First-principles data

Ga3SbAs2 in I-4m2 / MS1 / volume of the conventional unit cell (Z = 2): 299.9 Å³